First-principles data

- lead diselenide (PbSe2) (space group Pa-3), (100) facet, Se-terminated, with Pb beneath: r²SCAN+rVV10 change in distance of the outermost Se atoms from the slab midplane on relaxation -0.19 Å
- full-Heusler Ni2TiSn (111) surface, terminated by a half layer of Sn, with Ni beneath: r2SCAN change in distance of the outermost Sn atoms from the slab midplane on relaxation -0.10 Å
- LaP7 (space group P21/c), (011) surface, ending in P (out of LaP2) over half a plane of P, 2 P, LaP (out of LaP2) and 2 P: r2SCAN change in distance of the outermost P atoms from the slab midplane on relaxation 0.23 Å
- Ni2RhS4 (011) surface (space group Imma), terminated by a half layer of Ni2Rh, with 4 S beneath: r2SCAN change in distance of the outermost Rh atoms from the slab midplane on relaxation -1.53 Å
- CaNi5Si2 (011) surface (space group Immm), terminated by a half layer of Ca, with Ni beneath: r2SCAN change in distance of the outermost Ca atoms from the slab midplane on relaxation -0.20 Å
- Y6MgIn5 (space group Cmmm), (010) surface, ending in Y2In over In: r2SCAN change in distance of the outermost In atoms from the slab midplane on relaxation 0.14 Å, change in distance of the outermost Y atoms from the slab midplane on relaxation 0.05 Å
- molybdenum mononitride (MoN) (space group Pnma), (100) facet, N-terminated, with 2 Mo beneath: r2SCAN change in distance of the outermost N atoms from the slab midplane on relaxation -0.46 Å
- W17O47 (100) surface (space group P2/m), O-terminated, with O, W and O beneath: r2SCAN change in distance of the outermost O atoms from the slab midplane on relaxation 0.06 Å
- Nb3Si2 (110) surface (space group P4/mbm), terminated by a half layer of Nb2Si2, with Si beneath: r2SCAN change in distance of the outermost Nb atoms from the slab midplane on relaxation -0.34 Å, change in distance of the outermost Si atoms from the slab midplane on relaxation -0.11 Å
- La4PdO7 (010) surface (space group C2/m), La4PdO7-terminated, with La4PdO7 beneath: r2SCAN change in distance of the outermost La atoms from the slab midplane on relaxation -0.11 Å, change in distance of the outermost Pd atoms from the slab midplane on relaxation -0.13 Å
- rock-salt yttrium monoantimonide (111) surface (space group Fm-3m), terminated by a half layer of Sb, with Y beneath: r²SCAN+rVV10 change in distance of the outermost Sb atoms from the slab midplane on relaxation -0.03 Å
- YCuSb2 (101) surface (space group P4/nmm), Sb-terminated, with CuSb beneath: r2SCAN change in distance of the outermost Sb atoms from the slab midplane on relaxation -0.03 Å
- bismuth orthoniobate (BiNbO4) (space group C2/c), (100) facet, terminated by a half layer of Bi, with O beneath: r2SCAN change in distance of the outermost Bi atoms from the slab midplane on relaxation -0.52 Å
- cubic perovskite rubidium trichloromanganate (210) surface, terminated by a half layer of RbCl, with MnCl2 beneath: r²SCAN+U change in distance of the outermost Cl atoms from the slab midplane on relaxation 0.04 Å, change in distance of the outermost Rb atoms from the slab midplane on relaxation -0.30 Å
- NiIr (space group I41/amd), (112) surface, ending in NiIr over NiIr: r2SCAN change in distance of the outermost Ni atoms from the slab midplane on relaxation 0.01 Å, change in distance of the outermost Ir atoms from the slab midplane on relaxation -0.06 Å
- GdO2 (001) surface (space group C2/m), O-terminated, with Gd beneath: r2SCAN change in distance of the outermost O atoms from the slab midplane on relaxation -0.01 Å
- cubic antiperovskite Ba3SnO (111) surface, terminated by a half layer of O, with Ba3Sn beneath: r²SCAN+rVV10 change in distance of the outermost O atoms from the slab midplane on relaxation -0.54 Å
- Y2PdAl8 (113) surface (space group P4/mmm), terminated by 2 Al, with YAl beneath: r2SCAN change in distance of the outermost Al atoms from the slab midplane on relaxation 0.02 Å
- L12 ZrPt3 (110) surface (space group Pm-3m), terminated by a half layer of Pt, with ZrPt beneath: r2SCAN change in distance of the outermost Pt atoms from the slab midplane on relaxation -0.14 Å
- Zr2VMo3 (01-12) surface (space group R-3m), terminated by a half layer of VMo, with Zr beneath: r2SCAN change in distance of the outermost Mo atoms from the slab midplane on relaxation -0.17 Å, change in distance of the outermost V atoms from the slab midplane on relaxation -0.22 Å
- Ta5N6 (10-10) surface (space group P63/mcm), terminated by a half layer of TaN2, with Ta2N2 beneath: r2SCAN change in distance of the outermost N atoms from the slab midplane on relaxation -0.04 Å, change in distance of the outermost Ta atoms from the slab midplane on relaxation -0.15 Å
- La5NiGa2 (100) surface (space group Pbam), La-terminated, with La and Ga beneath: r2SCAN change in distance of the outermost La atoms from the slab midplane on relaxation 0.06 Å
- PuRuB2 (space group Pnma), (001) surface, ending in Ru over Pu: r2SCAN change in distance of the outermost Ru atoms from the slab midplane on relaxation -0.28 Å
- Ba3F8 (010) surface (space group Cm), terminated by a half layer of BaF2, with F beneath: r2SCAN change in distance of the outermost Ba atoms from the slab midplane on relaxation -0.50 Å, change in distance of the outermost F atoms from the slab midplane on relaxation -0.47 Å